Computed values

* orthorhombic RuRhAl4 (space group Cmmm, No. 65): PET-OMat-S (machine-learned potential) unit cell volume 170.2 Å³, number of atoms in the cell 12
* Bi3WO7 (space group P1): r2SCAN+U volume of the conventional unit cell 327.4 Å³, number of atoms in the cell 22
* rhombohedral ZnIn4P4S (space group R3m, No. 160): r2SCAN meta-GGA cell volume (hexagonal axes, 30 atoms) 741.0 Å³
* cubic Mn6FeAlO2 (space group Fm-3m, No. 225): MS-B86bl unit-cell volume (Z = 4) 488.4 Å³